Simulation summary

- MnKICl2 (P21/m, no. 11): r²SCAN+U+rVV10 magnetic transition temperature (MFA) 51 K, Curie–Weiss θ -55 K, magnon band width 5.5 meV, maximum magnon velocity 4.2 km s⁻¹